Computed values

We ran rVV10 on SnSSe [Pbcm] and found that its unit cell volume (12 atoms) is 371.5 Å³ and its volume per atom is 30.96 Å³.
We ran r2SCAN+D3(BJ) on Sr<sub>2</sub>P [Fd-3m] and found that its unit cell volume is 1981 Å³, its number of atoms in the cell is 48 and its volume per atom is 41.28 Å³.
We ran r2SCAN meta-GGA on BeK<sub>4</sub>P<sub>2</sub> [R-3m] and found that its unit cell volume (hexagonal axes, Z = 3) is 675.6 Å³.
When TiLi<sub>2</sub>F<sub>6</sub> [Fm-3m] is calculated with vdW-DF2, the unit cell volume is 461.9 Å³ and the number of formula units Z is 4.
We ran PBE0 on CeCoIn5 [#123] and found that its unit cell volume is 166.5 Å³, its number of formula units Z is 1 and its volume per atom is 23.78 Å³.
We ran rSCAN on rock-salt BaTe [Fm-3m] and found that its unit cell volume is 356.0 Å³ and its number of atoms in the cell is 8.
When Al<sub>3</sub>Ra<sub>2</sub>BaSi<sub>3</sub>H<sub>3</sub> [R3] is calculated with r2SCAN meta-GGA, the unit cell volume (hexagonal axes) is 795.5 Å³ and the number of atoms in the cell is 36.
We ran PET-OMAD-S (machine-learned potential) on wurtzite InP [P6<sub>3</sub>mc] and found that its unit cell volume is 101.7 Å³ and its number of formula units Z is 2.
We ran r2SCAN meta-GGA on CdVTa<sub>2</sub>P<sub>2</sub>S<sub>2</sub> [R-3m] and found that its unit cell volume (hexagonal axes, Z = 3) is 430.3 Å³.
We ran r2SCAN+U on Fe<sub>3</sub>MgB<sub>8</sub>O<sub>16</sub> [C2] and found that its unit cell volume (56 atoms) is 450.8 Å³.
When HgLiB<sub>3</sub>O<sub>6</sub> [P2<sub>1</sub>/c] is calculated with HSE06 hybrid DFT, the unit cell volume is 515.2 Å³, the number of formula units Z is 4 and the volume per atom is 11.71 Å³.
When ordered TiNb<sub>4</sub>Te<sub>1.5</sub>Se<sub>6.5</sub> [P3m1] is calculated with r2SCAN meta-GGA, the unit cell volume is 561.6 Å³ and the number of atoms in the cell is 26.